Computed values

crystal, symmetry, case, expt., theory, remark, calculated energy band gap [eV]
Ag₄Ni₄Bi, "I4/mmm, #139", -, -, hybrid DFT (HSE06), -, 0.00
Ba₃MgAg, "Cmcm, #63", -, -, DFT (r2SCAN), -, 0.00
Rb₂Ca₂NpO₆, "C2/m, #12", -, -, hybrid DFT (HSE06), -, 4.30
TbP5O14, P21/c, -, -, hybrid DFT (HSE06), 4f levels left out, 7.53
Ru₄ZrGe₃, "Im3̄m, #229", -, -, HSEsol, -, 0.00
Pb3BiV3O12, Cc, -, -, B3LYP, -, 4.26
IrNiSi, "P4₂/mmc, #131", -, -, DFT (r2SCAN), -, 0.00
Ge₂N₂O, "Cmc2₁, #36", -, -, hybrid DFT (HSE06), -, 4.45
TiCoAl₅, "P4/mmm, #123", -, -, HISS, -, 0.00
LiInTe₂ (lithium indium telluride), "Pnnm, #58", -, "LiInTe2 (tetragonal, I-42d): band gap 1.5 eV (direct)", MS0, -, 0.40
RbGaGeBr₂Cl₄, "C2, #5", -, -, TPSSh, -, 3.32
As₂Te₃O₁₁, "P1̄, #2", -, -, hybrid DFT (HSE06), -, 4.65
LaPdF₆, "Fm3̄m, #225", -, -, hybrid DFT (HSE06), -, 2.11
Sr2ZnPdO5, Cmc21, -, -, hybrid DFT (HSE06), -, 1.92
Rb₂TcOCl₅, "I4mm, #107", -, -, hybrid DFT (HSE06), -, 2.20
ordered AlP₀.₇₅As₀.₂₅, "Amm2, #38", under biaxial strain of -4.5% in the (010) plane, -, DFT (LDA), -, 0.48